Computed values

Q: What does PBEsol give for BeZn₃Te₄ (space group P-43m)?
A: The theoretical energy gap is 1.8 eV.